Computed values

According to r2SCAN+rVV10, LiCaP (P63/mmc) has a total spin moment of 0.00 μB/formula unit.
According to r2SCAN meta-GGA, Ga2ZnSc3 (#164) has a total magnetic moment per formula unit of 0.00 μB.